Simulation summary

Calculations on HeB12 [R-3m] with r2SCAN yield a cell volume (hexagonal axes) of 267.9 Å³ and a number of formula units Z of 3.